Sb2Mn2O7 (Fd-3m) | r²SCAN+rVV10 (remark: not the ground state) | magnetic moment 6.00 μB/formula unit
ZrMnCo3Cu (R3m) | LDA (remark: another spin order may be lower) | magnetic moment 3.89 μB/formula unit
FeCd3Zn4Sn8Sb16 (#82) | r²SCAN+rVV10 | magnetic moment 0.00 μB/formula unit
MnPtSe4 (C2/m) | r²SCAN+rVV10 | magnetic moment 0.00 μB/formula unit